intermetallic FeRhPd2Pt2 (No. 26) by r2SCAN meta-GGA -> energy above the convex hull 11 meV atom⁻¹, cohesive energy of the solid 5.12 eV/atom, density of states at the Fermi level 0.80 per eV per atom, band value of the electronic specific heat coefficient 11.28 mJ/(mol K²), D_calc 14.56 g cm⁻³, formation energy E_f calculated with spin–orbit coupling (SOC) -0.170 eV/atom
intermetallic Y4Mg3Co (No. 123) by r2SCAN meta-GGA -> energy above the convex hull 6 meV atom⁻¹, cohesive energy of the solid 3.40 eV/atom, density of states at the Fermi level 0.70 per eV per atom, band value of the electronic specific heat coefficient 13.12 mJ/(mol K²), D_calc 3.94 g cm⁻³
calcium diazenide (CaN2) (No. 139) by r2SCAN meta-GGA -> S_vib(50 K) 2.7 J/(mol K), S_vib(100 K) 14.4 J/(mol K), S_vib(200 K) 42.9 J/(mol K), S_vib(298 K) 65.4 J/(mol K), S_vib(600 K) 110.1 J/(mol K), S_vib(1000 K) 146.1 J/(mol K)
iron niobium vanadium selenide FeNb2VSe10 (No. 6) by r2SCAN+rVV10 -> energy above the convex hull 10 meV atom⁻¹, cohesive energy of the solid 4.31 eV/atom, density of states at the Fermi level 0.33 per eV per atom, band value of the electronic specific heat coefficient 10.8 mJ/(mol K²), D_calc 5.92 g cm⁻³
intermetallic Li2MgPb (No. 225) by r2SCAN meta-GGA -> energy above the convex hull 34 meV atom⁻¹, cohesive energy of the solid 2.23 eV/atom, density of states at the Fermi level 0.22 per eV per atom, band value of the electronic specific heat coefficient 2.04 mJ/(mol K²), D_calc 5.26 g cm⁻³, formation energy E_f calculated with spin–orbit coupling (SOC) -0.321 eV/atom
intermetallic Mn3NiPt12 (No. 123) by r2SCAN meta-GGA -> energy above the convex hull 8 meV atom⁻¹, cohesive energy of the solid 5.56 eV/atom, density of states at the Fermi level 0.85 per eV per atom, band value of the electronic specific heat coefficient 31.8 mJ/(mol K²), D_calc 18 g cm⁻³, formation energy E_f calculated with spin–orbit coupling (SOC) -0.384 eV/atom
FeSi-type osmium monosilicide (OsSi) by r2SCAN meta-GGA -> heat capacity at constant volume (50 K) 8.2 J/(mol K), heat capacity at constant volume (100 K) 21.6 J/(mol K), heat capacity at constant volume (200 K) 36.8 J/(mol K), heat capacity at constant volume (298 K) 43.0 J/(mol K), heat capacity at constant volume (600 K) 48.0 J/(mol K), heat capacity at constant volume (1000 K) 49.2 J/(mol K)
indium tin oxide In2SnO5 (No. 141) by r2SCAN, harmonic -> ω_upper/ω_lower of the lowest phonon gap (r2SCAN, 1 if none) 1.23, E_ZPE (r2SCAN) 61.1 meV atom⁻¹, entropy of lattice vibrations at 298 K at the r2SCAN level 187.2 J/(mol K)
rock-salt titanium carbide (No. 225), spin-orbit: if heavy by r2SCAN with the coupling to phonons -> r2SCAN electronic specific heat coefficient γ, including any spin-orbit correction 0.71 mJ/(mol K²) [experiment: Sommerfeld coefficient = 0.51 mJ/(mol K²) (B1 (NaCl type))]
scandium titanium oxide Sc4TiO8 (No. 38) by r2SCAN, harmonic -> ω_upper/ω_lower of the lowest phonon gap (r2SCAN, 1 if none) 1, E_ZPE (r2SCAN) 71.0 meV atom⁻¹, entropy of lattice vibrations at 298 K at the r2SCAN level 214 J/(mol K)
cesium iron iodide CsFeI3 (No. 15) by r2SCAN+U+rVV10 -> S_vib(50 K) 69.0 J/(mol K), S_vib(100 K) 138.0 J/(mol K), S_vib(200 K) 218.5 J/(mol K), S_vib(298 K) 267.5 J/(mol K), S_vib(600 K) 354.0 J/(mol K), S_vib(1000 K) 417.5 J/(mol K)
Y3Sb2As (No. 139) by r2SCAN+rVV10 -> energy above the convex hull 34 meV atom⁻¹, cohesive energy of the solid 5.13 eV/atom, density of states at the Fermi level 0.11 per eV per atom, band value of the electronic specific heat coefficient 1.50 mJ/(mol K²), D_calc 5.81 g cm⁻³, formation energy E_f calculated with spin–orbit coupling (SOC) -1.514 eV/atom